Calculated properties

| Crystal | Symmetry | Method | Unit-cell volume (hexagonal axes, 30 atoms) [Å³] |
|---|---|---|---|
| GaIn4As3Sb2 | R3m | DFT (r2SCAN) | 896.7 |